First-principles data

Q: What does HSEsol give for Rb2SiTe4 (P2_1/c)?
A: The total magnetic moment is 0.00 μB per formula unit.

Q: What does r²SCAN give for TiFe3C (Pm-3m)?
A: The total magnetic moment is 1.73 μB per formula unit.

Q: What does r2SCAN+rVV10 give for lanthanum copper oxytelluride (LaCuOTe) (P4/nmm)?
A: The total magnetic moment is 0.00 μB per formula unit.

Task: estimate the r²SCAN result for Ca2Ga3 (Immm).
Answer: total magnetic moment 0.00 μB per formula unit

Q: What does r2SCAN+rVV10 give for KTlSe (Pnma)?
A: The total magnetic moment is 0.00 μB per formula unit.

Task: estimate the r²SCAN result for CsYRu4Ge2As2 (P4/mmm).
Answer: total magnetic moment 0.00 μB per formula unit

Task: estimate the WC result for Cs2FeGaS4 (C2).
Answer: total magnetic moment 0.00 μB per formula unit

Task: estimate the r²SCAN result for BaMg2Cu (Cmcm).
Answer: total magnetic moment 0.00 μB per formula unit